amorphous Al$_{0.62}$Si$_{0.38}$O$_{1.69}$ / r2SCAN+rVV10 (remark: a learned potential made the glass) / vibrational entropy at 300 K 1.65 k_B per atom / zero-point energy 96.6 meV/atom
amorphous Te$_{0.8}$Sb$_{0.2}$ / r2SCAN+rVV10 (remark: a learned potential made the glass) / vibrational entropy at 300 K 6.21 k_B per atom / zero-point energy 16.0 meV/atom
amorphous Al$_{0.5}$Y$_{0.5}$O$_{1.5}$ / r2SCAN+rVV10 (remark: a learned potential made the glass) / vibrational entropy at 300 K 2.12 k_B per atom / zero-point energy 75.1 meV/atom
amorphous Ge$_{17}$S$_{50}$Si$_{33}$ / r2SCAN+rVV10 (remark: a learned potential made the glass) / vibrational entropy at 300 K 3.24 k_B per atom / zero-point energy 50.5 meV/atom
amorphous Al$_{0.38}$Zr$_{0.35}$Si$_{0.27}$O$_{1.81}$ / r2SCAN+rVV10 (remark: a learned potential made the glass) / vibrational entropy at 300 K 1.88 k_B per atom / zero-point energy 86.4 meV/atom
amorphous Ti88La12 oxide / r2SCAN+rVV10 (remark: a learned potential made the glass) / vibrational entropy at 300 K 2.16 k_B per atom / zero-point energy 72.5 meV/atom
amorphous Ta$_{0.74}$Te$_{0.26}$O$_{2.37}$ / r2SCAN+rVV10 (remark: a learned potential made the glass) / vibrational entropy at 300 K 2.54 k_B per atom / zero-point energy 69.5 meV/atom
amorphous Si–B–H (62 at.% Si, 16 at.% B and 22 at.% H, density 1.981 g/cm³) / r2SCAN+rVV10 (remark: a learned potential made the glass) / vibrational entropy at 300 K 1.96 k_B per atom / zero-point energy 101 meV/atom
amorphous Ge26As15Se59 / r2SCAN+rVV10 (remark: a learned potential made the glass) / vibrational entropy at 300 K 4.80 k_B per atom / zero-point energy 28.2 meV/atom
amorphous Ag$_{19}$Ge$_{43}$Te$_{38}$ / r2SCAN+rVV10 (remark: a learned potential made the glass) / vibrational entropy at 300 K 5.46 k_B per atom / zero-point energy 21.2 meV/atom
amorphous Ge$_{30}$P$_{10}$Se$_{42}$Te$_{18}$ / r2SCAN+rVV10 (remark: a learned potential made the glass) / vibrational entropy at 300 K 4.82 k_B per atom / zero-point energy 28.2 meV/atom
amorphous Ni54Ta40P6 / r2SCAN (remark: a learned potential made the glass; some cells are partly ordered) / vibrational entropy at 300 K 4.08 k_B per atom / zero-point energy 32.0 meV/atom
amorphous Al46La36Hf18 oxide / r2SCAN+rVV10 (remark: a learned potential made the glass) / vibrational entropy at 300 K 2.35 k_B per atom / zero-point energy 71.6 meV/atom
amorphous Si$_{0.8}$Ca$_{0.2}$O$_{x}$N$_{y}$ (N/(N+O) = 0.52) / r2SCAN+rVV10 (remark: a learned potential made the glass) / vibrational entropy at 300 K 1.58 k_B per atom / zero-point energy 101 meV/atom
amorphous Hf$_{0.67}$Si$_{0.27}$Ti$_{0.06}$O$_{2}$ / r2SCAN+rVV10 (remark: a learned potential made the glass) / vibrational entropy at 300 K 2.24 k_B per atom / zero-point energy 77.8 meV/atom
amorphous La$_{0.53}$Ti$_{0.47}$O$_{1.735}$ / r2SCAN+rVV10 (remark: a learned potential made the glass) / vibrational entropy at 300 K 2.61 k_B per atom / zero-point energy 62.8 meV/atom
amorphous Si$_{0.62}$Al$_{0.2}$B$_{0.12}$P$_{0.06}$O$_{1.87}$ / r2SCAN+rVV10 (remark: a learned potential made the glass) / vibrational entropy at 300 K 1.70 k_B per atom / zero-point energy 105 meV/atom
amorphous Ni$_{67}$W$_{17}$Zr$_{16}$ / r2SCAN (remark: a learned potential made the glass; some cells are partly ordered) / vibrational entropy at 300 K 3.97 k_B per atom / zero-point energy 32.3 meV/atom
amorphous Ge$_{47}$S$_{53}$ / r2SCAN+rVV10 (remark: a learned potential made the glass) / vibrational entropy at 300 K 3.96 k_B per atom / zero-point energy 36.7 meV/atom
amorphous Ti$_{0.9}$Si$_{0.1}$O$_{2}$ / r2SCAN+rVV10 (remark: a learned potential made the glass) / vibrational entropy at 300 K 2.01 k_B per atom / zero-point energy 77.8 meV/atom
amorphous Zr$_{0.41}$Hf$_{0.37}$La$_{0.22}$O$_{1.89}$ / r2SCAN+rVV10 (remark: a learned potential made the glass) / vibrational entropy at 300 K 2.53 k_B per atom / zero-point energy 64.1 meV/atom
amorphous Ge$_{42}$Se$_{17}$Si$_{14}$Te$_{27}$ / r2SCAN+rVV10 (remark: a learned potential made the glass) / vibrational entropy at 300 K 4.65 k_B per atom / zero-point energy 30.0 meV/atom
amorphous Al$_{0.54}$Hf$_{0.26}$Si$_{0.12}$Y$_{0.08}$O$_{1.69}$ / r2SCAN+rVV10 (remark: a learned potential made the glass) / vibrational entropy at 300 K 1.90 k_B per atom / zero-point energy 83.6 meV/atom
amorphous Si–C–N–H (67 at.% Si, 6 at.% C, 7 at.% N and 20 at.% H, density 2.205 g/cm³) / r2SCAN+rVV10 (remark: a learned potential made the glass; the alloy has partly unmixed) / vibrational entropy at 300 K 1.95 k_B per atom / zero-point energy 109 meV/atom